DFT results

With HSE06+D3, we obtain for InGaSe2 (P3m1) (at 0.5 GPa) an average volume per atom of 27 A^3/atom.

Calculations on Cs2PuCl4 (I4/mmm) with r2SCAN+rVV10 yield an average volume per atom of 37 A^3/atom.